Computed values

DFT-r2SCAN predicts that Nb5VRu4 (P4/mmm) has an energy above hull of 71 meV/atom, a cohesive energy of 6.43 eV/atom, a states at Fermi level of 0.96 per eV per atom, an unenhanced Sommerfeld coefficient of 22.7 mJ/(mol K²) and a density of 9.70 g/cm³. DFT-r2SCAN predicts that tetragonal Sr2PdGa3Sn4 (No. 115) has an energy above hull of 104 meV/atom, a cohesive energy of 3.35 eV/atom, a states at Fermi level of 0.40 per eV per atom, an unenhanced Sommerfeld coefficient of 9.4 mJ/(mol K²), a density of 6.32 g/cm³ and a formation energy with spin-orbit coupling of -0.419 eV/atom. DFT-r2SCAN gives hexagonal ZrTa6Sn6 (No. 191) an energy above hull of 0.0 meV/atom, a cohesive energy of 5.78 eV/atom, a states at Fermi level of 0.39 per eV per atom, an unenhanced Sommerfeld coefficient of 11.8 mJ/(mol K²), a density of 11.6 g/cm³ and a formation energy with spin-orbit coupling of -0.169 eV/atom. DFT-r2SCAN predicts that orthorhombic Ca3Pd4Ge4 (No. 71) has an energy above hull of 27 meV/atom, a cohesive energy of 4.25 eV/atom, a states at Fermi level of 0.41 per eV per atom, an unenhanced Sommerfeld coefficient of 10.6 mJ/(mol K²) and a density of 6.20 g/cm³. DFT-r2SCAN predicts that Pt3AgB (Imm2) has an energy above hull of 10 meV/atom, a cohesive energy of 5.47 eV/atom, a states at Fermi level of 0.30 per eV per atom, an unenhanced Sommerfeld coefficient of 3.50 mJ/(mol K²), a density of 16.35 g/cm³ and a formation energy with spin-orbit coupling of -0.222 eV/atom. DFT-r2SCAN gives orthorhombic Ho3Cu4Sn4 (No. 71) (remark: 4f levels left out) an energy above hull of 10 meV/atom, a states at Fermi level of 0.19 per eV per atom, an unenhanced Sommerfeld coefficient of 5.0 mJ/(mol K²), a density of 9.13 g/cm³ and a formation energy with spin-orbit coupling of -0.555 eV/atom. DFT-r2SCAN predicts that orthorhombic Hf3Co6P5 (No. 59) has an energy above hull of 36 meV/atom, a cohesive energy of 5.49 eV/atom, a states at Fermi level of 0.46 per eV per atom, an unenhanced Sommerfeld coefficient of 15.3 mJ/(mol K²), a density of 9.79 g/cm³ and a formation energy with spin-orbit coupling of -0.889 eV/atom. DFT-r2SCAN predicts that IrCuIn2 (Amm2) has an energy above hull of 121 meV/atom, a cohesive energy of 4.04 eV/atom, a states at Fermi level of 0.44 per eV per atom, an unenhanced Sommerfeld coefficient of 4.12 mJ/(mol K²), a density of 11.64 g/cm³ and a formation energy with spin-orbit coupling of -0.080 eV/atom. DFT-r2SCAN predicts that rhombohedral Ba3Pd7Pt2 (No. 166) has an energy above hull of 57 meV/atom, a cohesive energy of 4.36 eV/atom, a states at Fermi level of 0.67 per eV per atom, an unenhanced Sommerfeld coefficient of 19.0 mJ/(mol K²), a density of 10.44 g/cm³ and a formation energy with spin-orbit coupling of -0.505 eV/atom. DFT-r2SCAN gives tetragonal Ba2Zn4AlGe3 (No. 115) an energy above hull of 31 meV/atom, a cohesive energy of 2.93 eV/atom, a states at Fermi level of 0.24 per eV per atom, an unenhanced Sommerfeld coefficient of 5.6 mJ/(mol K²) and a density of 6.00 g/cm³. r²SCAN+U predicts that monoclinic KCu4F8 (No. 12) has an energy above hull of 104 meV/atom, a states at Fermi level of 0.99 per eV per atom, an unenhanced Sommerfeld coefficient of 30.4 mJ/(mol K²) and a density of 3.47 g/cm³. DFT-r2SCAN predicts that Pd2CuBi (Fm-3m) has an energy above hull of 97 meV/atom, a cohesive energy of 3.71 eV/atom, a states at Fermi level of 0.34 per eV per atom, an unenhanced Sommerfeld coefficient of 3.20 mJ/(mol K²), a density of 11.94 g/cm³ and a formation energy with spin-orbit coupling of -0.060 eV/atom. DFT-r2SCAN gives monoclinic Ag6AuS4 (No. 8) an energy above hull of 58 meV/atom, a cohesive energy of 3.02 eV/atom, a states at Fermi level of 0.57 per eV per atom, an unenhanced Sommerfeld coefficient of 14.9 mJ/(mol K²), a density of 7.21 g/cm³ and a formation energy with spin-orbit coupling of -0.068 eV/atom. DFT-r2SCAN gives tetragonal Nb5Mo4Cu (No. 123) an energy above hull of 50 meV/atom, a cohesive energy of 5.92 eV/atom, a states at Fermi level of 0.75 per eV per atom, an unenhanced Sommerfeld coefficient of 17.6 mJ/(mol K²) and a density of 9.26 g/cm³. DFT-r2SCAN gives Y2MgZr3N6 (C2/m) an energy above hull of 33 meV/atom, a cohesive energy of 6.48 eV/atom, a states at Fermi level of 0.20 per eV per atom, an unenhanced Sommerfeld coefficient of 5.6 mJ/(mol K²) and a density of 6.11 g/cm³. DFT-r2SCAN gives orthorhombic FeNi4 (No. 71) an energy above hull of 52 meV/atom, a cohesive energy of 4.71 eV/atom, a states at Fermi level of 0.93 per eV per atom, an unenhanced Sommerfeld coefficient of 11.00 mJ/(mol K²) and a density of 8.97 g/cm³. Measurements on Fe0.2Ni0.8 (alloy, fcc, Fm-3m) find a density of 8.65 g/cm³ (298 K). DFT-r2SCAN predicts that cubic Sr2Ca6Ir (No. 225) has an energy above hull of 17 meV/atom, a cohesive energy of 2.72 eV/atom, a states at Fermi level of 0.82 per eV per atom, an unenhanced Sommerfeld coefficient of 17.28 mJ/(mol K²), a density of 2.70 g/cm³ and a formation energy with spin-orbit coupling of -0.132 eV/atom. DFT-r2SCAN predicts that trigonal Ti3Rh2Zn (No. 164) has an energy above hull of 86 meV/atom, a cohesive energy of 4.98 eV/atom, a states at Fermi level of 0.79 per eV per atom, an unenhanced Sommerfeld coefficient of 11.16 mJ/(mol K²) and a density of 7.59 g/cm³. DFT-r2SCAN gives BaAuGa (P213) an energy above hull of 0.0 meV/atom, a cohesive energy of 3.50 eV/atom, a states at Fermi level of 0.23 per eV per atom, an unenhanced Sommerfeld coefficient of 1.62 mJ/(mol K²), a density of 7.93 g/cm³ and a formation energy with spin-orbit coupling of -0.756 eV/atom. DFT-r2SCAN gives tetragonal LaRhCuSn2 (No. 129) an energy above hull of 11 meV/atom, a cohesive energy of 4.62 eV/atom, a states at Fermi level of 0.49 per eV per atom, an unenhanced Sommerfeld coefficient of 5.75 mJ/(mol K²), a density of 8.26 g/cm³ and a formation energy with spin-orbit coupling of -0.663 eV/atom. DFT-r2SCAN predicts that rhombohedral YNi4CuSn2 (No. 166) has an energy above hull of 91 meV/atom, a cohesive energy of 4.39 eV/atom, a states at Fermi level of 0.51 per eV per atom, an unenhanced Sommerfeld coefficient of 9.68 mJ/(mol K²), a density of 8.31 g/cm³ and a formation energy with spin-orbit coupling of -0.250 eV/atom. DFT-r2SCAN predicts that tetragonal Co2ZnAl3 (No. 123) has an energy above hull of 52 meV/atom, a cohesive energy of 3.96 eV/atom, a states at Fermi level of 0.22 per eV per atom, an unenhanced Sommerfeld coefficient of 3.18 mJ/(mol K²) and a density of 5.84 g/cm³. DFT-r2SCAN gives monoclinic VCrSi4 (No. 12) an energy above hull of 44 meV/atom, a cohesive energy of 4.79 eV/atom, a states at Fermi level of 0.40 per eV per atom, an unenhanced Sommerfeld coefficient of 5.64 mJ/(mol K²) and a density of 4.94 g/cm³. DFT-r2SCAN predicts that orthorhombic V4MoCr3 (No. 47) has an energy above hull of 56 meV/atom, a cohesive energy of 4.34 eV/atom, a states at Fermi level of 0.96 per eV per atom, an unenhanced Sommerfeld coefficient of 18.16 mJ/(mol K²) and a density of 7.20 g/cm³.